PET-OMat-S (machine-learned potential) run on HfTi2 (C2/m) finished: conventional cell volume (12 atoms) = 229.1 Å³
PBEsol run on AgAlHfPd (F-43m) finished: conventional cell volume (Z = 4) = 265.1 Å³
r2SCAN run on AsB4P3 (P3m1) finished: conventional cell volume (8 atoms) = 97.20 Å³
r2SCAN run on YGaCl6 (Fm-3m) finished: conventional cell volume (32 atoms) = 990.8 Å³
r2SCAN run on ordered Ta0.5Nb0.5W (Fm-3m) finished: conventional cell volume = 268.8 Å³, number of atoms in the cell = 16
r2SCAN run on Ce3Cr2N6 (I4/mmm) finished: conventional cell volume = 274.3 Å³, number of formula units Z = 2
r2SCAN run on AgCuNiSnO4 (P2/m) finished: conventional cell volume (16 atoms) = 202.1 Å³
PBE run on AlTaO4 (Pnc2) finished: conventional cell volume = 124.7 Å³, number of atoms in the cell = 12, volume per atom = 10.39 Å³
LDA run on inverse perovskite Ba3OPb finished: conventional cell volume (Z = 1) = 155.0 Å³
r2SCAN run on Ba2ZnAsBi (P21/m) finished: conventional cell volume = 363.1 Å³, number of formula units Z = 2
MACE-MPA-0 (machine-learned potential) run on SrHfCd4Sb4 (P2/m) (remark: doubtful: it relaxed to a cell whose proportions differ from the given one's by over 8%) finished: conventional cell volume = 282.2 Å³, number of formula units Z = 1, volume per atom = 28.22 Å³
r2SCAN run on ordered TiRu2Sn0.5Ge0.5 (P4/mmm) finished: conventional cell volume (8 atoms) = 116.2 Å³
r2SCAN run on CuRb3S4Zr (P2/c) finished: conventional cell volume = 572.8 Å³, number of atoms in the cell = 18, volume per atom = 31.82 Å³
r2SCAN run on Al3GaSc (Cmmm) finished: conventional cell volume (20 atoms) = 336.6 Å³, volume per atom = 16.83 Å³
HSE06 run on AuIn2O6Sc (P-1) finished: conventional cell volume = 120.4 Å³, number of atoms in the cell = 10, volume per atom = 12.04 Å³
r2SCAN run on Cu2O4TlV (P4_2/nmc) finished: conventional cell volume (16 atoms) = 272.5 Å³, volume per atom = 17.03 Å³
PBEsol run on ordered Cs0.5Rb1.5Se (P-4m2) finished: conventional cell volume = 260.2 Å³, number of atoms in the cell = 6
PBEsol run on Ti7TaN8 (Fm-3m) finished: conventional cell volume = 604.8 Å³, number of formula units Z = 4
PET-MAD-S 1.6 (machine-learned potential) run on CdP2 (I4_122) finished: conventional cell volume = 271.2 Å³, number of atoms in the cell = 12
PBEsol run on OSiSr3 (Imma) finished: conventional cell volume (Z = 4) = 499.4 Å³, volume per atom = 24.97 Å³
r2SCAN run on TlPO3 (P-421c) finished: conventional cell volume = 646.0 Å³, number of atoms in the cell = 40
PBEsol run on elpasolite Cl6Cs2InNa finished: conventional cell volume = 1158 Å³, number of formula units Z = 4
PBEsol run on AgS2Y (C2/m) finished: conventional cell volume = 355.8 Å³, number of atoms in the cell = 16
PBEsol run on LaMg2Ni9 (R-3m) finished: conventional cell volume (hexagonal axes) = 474.1 Å³, number of atoms in the cell = 36